With r²SCAN+rVV10, we obtain for Ba15SrTi16O48 (R3m) a calculated band gap of 2.71 eV. With DFT-PBEsol, we obtain for tetragonal Ge₂MgSc₂ (#127) a density of 4.57 g/cm³ and a states at Fermi level of 0.34 per eV per atom. Calculations on a freestanding sheet of niobium(IV) sulfide (bilayer, 180° twist, S on top of S) with DFT-r2SCAN yield a density of states within about 0.2 eV of the Fermi level of 0.840 states/eV per atom. Calculations on monoclinic BeHPO₄·H₂O (#9) with DFT-r2SCAN yield a density of 2.18 g/cm³, an energy above competing phases of 8 meV/atom and a cohesive energy of 4.77 eV/atom. With r²SCAN+rVV10, averaged at 300 K, we obtain for tetragonal BaMgSe₄Sn (#82) a mean hole mass of 1.06 mₑ. Calculations on tetragonal SrTiO3 (I4/mcm) with DFT-r2SCAN yield a hole mass in the heaviest direction of 2.38 mₑ, a holes' distance to the next band at their edge of 0.00 eV, an electrons' least distance to the next band, among the states near their edge of 0.00 eV and a holes' least distance to the next band, among the states near their edge of 0.00 eV. In experiments on GeV3 (Pm-3n), a = 4.783 Å (Cr3Si type). With DFT-PBEsol, we obtain for A15 GeV₃ (#223) a density of 7.188 g/cm³, a mean distance to the nearest neighbour of 2.422 Å, a lattice constant a of 4.705 Å and a mean distance from the Ge site to its 12 nearest neighbours of 2.630 Å. Calculations on tetragonal Al₄LiRu₃ (#123) with phonons alone in r²SCAN, at 300 K yield a mean free path of electrons at 300 K in r2SCAN of 8.5 nm. With DFT-HSE06, we obtain for cubic Ba₂NiO₆Tc (#225) a net magnetic moment of 0.00 μB/atom. Calculations on cubic Cs₂F₆InY (#225) with DFT-r2SCAN yield a volume of 22.0 Å³/atom. Calculations on a freestanding sheet of rhombohedral InSbSe₃ (#160) (1 ML) with r²SCAN+D4 yield a mean electron effective mass of 0.15 m_e. With DFT-r2SCAN, we obtain for CaSi2B2O8 (Pnma) a strongest infrared line between 770 and 1250 cm⁻¹ of 933 cm⁻¹, a share of the strongest infrared line between 770 and 1250 cm⁻¹ in the strength of all of 20 %, a strength of the strongest infrared line between 770 and 1250 cm⁻¹ of 2298 km/mol per formula unit and a strength per volume of all the infrared lines between 770 and 1250 cm⁻¹ of 64.69 km/mol per Å³. With DFT-r2SCAN, we obtain for monoclinic Li₃O₆SbTi (#5) an energy above competing phases of 61 meV/atom. Calculations on Pt2Al3 (P-3m1) (+1% uniaxial strain along [0001]) with DFT-r2SCAN yield a resistivity times mean free path, ρλ (along c) of 28.32 10⁻¹⁶ Ω m², an energy relative to the unstrained cell of 1.291 meV/atom and a uniaxial stress, positive in tension of 2.554 GPa. With DFT-PBE, we obtain for a silicon atom occupying an arsenic lattice site (Si(As)) (site 4 of 4) in monoclinic AsGa₂N (#8) (dopant: Si, 25%) a lattice constant a of 13.12 Å, a lattice constant b of 3.500 Å, a lattice constant c of 12.78 Å, a mean distance from the doped site to its 4 nearest neighbours of 2.417 Å and a change in volume per atom of -1.760 %. With PET-OMat-S (machine-learned potential), we obtain for orthorhombic NTiW (#31) a shear modulus (Hill average) of 126.8 GPa, a Young's modulus (Hill average) of 327.0 GPa, a Poisson's ratio (Hill average) of 0.290, a longitudinal speed of sound in a polycrystal of 6.194 km/s, a transverse speed of sound in a polycrystal of 3.370 km/s and an elastic Debye temperature of 486.4 K. Measurements on SrS (Fm-3m) find a formation enthalpy of -452.3 kJ/mol (298 K). Calculations on rock-salt SrS (Fm-3m) with DFT-r2SCAN yield a formation energy of -2.47 eV/atom. Calculations on tetragonal LiO₄TlZn₂ (#121) with DFT-r2SCAN yield a formation energy of -1.43 eV/atom. With DFT-r2SCAN, we obtain for AcPdBiSb (P4/nmm) (species: O2) an energy given off on taking up O2 of 9.05 eV per molecule and a mass that the first step takes up as O2 of 1.2 %. With DFT-HSE06, we obtain for orthorhombic tin(II) sulfate (#62) (remark: without LO-TO splitting) a highest zone-center phonon frequency of 1271 cm-1. With r²SCAN+D3, we obtain for rhombohedral HfMgS₃ (#148) a density of 4.84 g/cm³ and an energy above competing phases of 34 meV/atom. Calculations on cubic rubidium hexafluorozirconate (#225) with r²SCAN+U yield a density of 3.65 g/cm³ and an energy above competing phases of 58 meV/atom. With PET-OMAD-S (machine-learned potential), we obtain for B3 beryllium monosulfide (uniaxial [111] strain of -3%) a volume of 13.9 Å³/atom. Calculations on CsCl-type cobalt monoaluminide with LAK (remark: doubtful) yield a density of states within about 0.4 eV of the Fermi level of 0.327 states/eV per atom.